DFT results

Compound  Space group  System  Theory  Remark  Result
Al₂Fe₃Sn  P-3m1, #164  -  PET-OMat-S (machine-learned potential)  without LO-TO splitting  highest optical phonon frequency at Γ 311 1/cm
β-BeO  -  -2% uniaxial deformation along [110]  LDA  -  minimum optical phonon frequency ω_min at the Γ point (imaginary modes negative) 175.8 1/cm
C₃₄H₄₄  P-1, #2  -  r2SCAN+rVV10  -  calculated minimum direct energy gap 1.57 eV
LaMnSb₃  Pbcm, #57  -  r2SCAN+rVV10  -  Mn-projected spin moment magnitude from a calculation with spin-orbit coupling 3.63 μB; total spin magnetic moment with spin-orbit coupling 3.21 μB per formula unit
PdSn₃Y₄  Pmm2, #25  -  r2SCAN  metallic, and in good metals electrons carry most of the heat  ratio of bulk modulus to shear modulus 2.10; longitudinal acoustic velocity 4.30 km/s; shear wave velocity 2.32 km/s; mean sound speed 2.59 km/s; Debye temp. 259 K; κ_min 0.56 W m-1 K-1
In₂SeTe₃Zn  P1, #1  -  r2SCAN+rVV10  -  single-crystal elastic constant C45 0.2 GPa; single-crystal elastic constant C46 0.1 GPa; single-crystal elastic constant C56 0.0 GPa
Li4MnVW2O12  P1  -  r2SCAN+U shifted to the HSE06 gap  -  refractive index (589 nm, 19° from c) 2.27; index of refraction at 34° to the b-axis for a wavelength of 589 nm 2.37; refractive index at 589 nm in a direction 31° from the a axis 2.40
S  Cmcm, #63  at 4.5 GPa  HSE06+D3  -  electron effective mass m* 0.48 m_e
Cu(001) on ThO2(111) (fluorite structure)  -  -  r2SCAN+rVV10  -  interfacial distance 2.10 Å
cubic PrPt₂ (100) on orthorhombic InVO₄ (011)  -  -  r2SCAN+rVV10  -  shortest interatomic distance across the interface 2.28 Å; dipole potential step across the interface -1.93 eV
FeV2Si2  P4/mbm  -  OFR2  doubtful: it includes the strain energy of another functional's geometry  formation energy per atom -0.40 eV/atom
CaCu₂Ge₂Mg₂  R-3m, #166  -  r2SCAN  -  absorptive part of the interband relative permittivity at 3 eV 23; absorptive part of the interband relative permittivity at 5 eV 7.0
Hg2ReO5(OH)  Cm  -  r2SCAN+rVV10  -  rhenium electric field gradient (Vzz) 22.7 ×10²¹ V/m²; Re-site field-gradient asymmetry parameter 0.23; magnitude of the Re quadrupole coupling constant 1063 MHz; frequency of the uppermost Re NQR line 315 MHz; hydrogen electric field gradient (Vzz) 2.35 ×10²¹ V/m²; H-site field-gradient asymmetry parameter 0.14
Li6V2O7  P-1  -  r2SCAN+U  -  site-averaged V spin moment (incl. induced contributions) 1 μB
CuIrRhSn  F-43m, #216  -  r2SCAN  -  Fermi-level density of states g(EF) in the presence of SOC 0.37 per eV per atom
Ti2CTe  P63/mmc  -  r2SCAN  -  titanium electric field gradient (Vzz) 1.86 ×10²¹ V/m²; Ti-site field-gradient asymmetry parameter 0.00; magnitude of the Ti quadrupole coupling constant 11.1 MHz; frequency of the uppermost Ti NQR line 2.38 MHz; carbon electric field gradient (Vzz) 0.22 ×10²¹ V/m²; C-site field-gradient asymmetry parameter 0.00
Cu₂PtY₆  Immm, #71  -  r2SCAN  -  electronic DOS at the Fermi energy 0.86 per eV per atom
As₃LaSi  Pna2₁, #33  (100) slab, 2 As termination above Si, from the bulk band edges  r2SCAN  -  surface electron affinity χ 4.38 eV
Zr6P2O  C2/m  -  r2SCAN  -  average QTAIM charge of Zr 0.92 e; average QTAIM charge of P -2.01 e; average QTAIM charge of O -1.48 e
CuNiS₈Sc₄  F-43m, #216  -  r2SCAN  -  crystallographic density Dx 3.30 g/cm³; signed distance to the hull of all other phases (positive above) 81 meV per atom; E_coh 5.06 eV/atom; N(EF) 0.35 per eV per atom
As₂Ba₂Co₂N  P-1, #2  -  r2SCAN  -  nitrogen electric field gradient (Vzz) -1.33 ×10²¹ V/m²; N-site field-gradient asymmetry parameter 0.20; magnitude of the N quadrupole coupling constant 0.657 MHz; frequency of the uppermost N NQR line 0.526 MHz
C₇H₆FNO₄  C2/c, #15  -  r2SCAN+rVV10  -  N 2p PDOS per atom integrated over occupied states 3.6; normalized first moment of the occupied N 2p projected density of states about the VBM -6.17 eV; F 2p PDOS per atom integrated over occupied states 5.7; normalized first moment of the occupied F 2p projected density of states about the VBM -2.11 eV
MgTaZr  Cmme, #67  -  r2SCAN  -  lightness in the CIE L*a*b* color space 83; colour parameter a* 1; b* value 4; metric chroma C*ab 4
CoDy₆Te₂  P-62m, #189  -  r2SCAN+rVV10  -  magnitude of the Co spin magnetic moment with spin-orbit coupling, excluding 4f moments 0.66 μB; total spin magnetization (SOC included, 4f moments excluded) 1.79 μB per formula unit
Br₂Cs₂ITl  I4/mmm, #139  -  r2SCAN+rVV10  -  electron effective mass m* 0.40 m_e
Fm-3m Co2MnGe(110) on Pnma Bi2S3(100)  -  -  r2SCAN+rVV10  -  shortest interatomic distance across the interface 2.21 Å; dipole potential step across the interface 0.180 eV
Cu₄HfZn  F-43m, #216  -  OFR2  -  DOS within ~0.2 eV of EF 0.186 states/eV per atom
CsGaS2  C2  -  PBEsol  -  minimum optical phonon frequency ω_min at the Γ point (imaginary modes negative) 30.07 1/cm; orientationally averaged electronic relative permittivity εr,∞ 3.541; long-wavelength index of refraction (isotropic average) 1.882
AgZn₃  Pmmn, #59  -  G0W0 from r2SCAN  -  hot-electron lifetime at 2 eV (G0W0) 22.7 fs; inelastic mean free path (IMFP) of 2 eV electrons from G₀W₀ 25.0 nm; inelastic mean free path (IMFP) of 5 eV electrons from G₀W₀ 5.1 nm; hot-hole lifetime at 2 eV (G0W0) 14.1 fs; G0W0 hole inelastic mean free path at 2 eV 17.2 nm
Br₆NaTa  R-3, #148  -  r2SCAN+rVV10  -  average QTAIM charge of Na 0.88 e; average QTAIM charge of Ta 2.33 e; average QTAIM charge of Br -0.53 e
FeGaInMn  Pmmm, #47  biaxially strained by -2% in the (010) plane  HSE06  -  minimum optical phonon frequency ω_min at the Γ point (imaginary modes negative) 94.96 1/cm
CuO₈TmW₂  P2/c, #13  -  r2SCAN  -  ΔE(VB1–VB2) 0.18 eV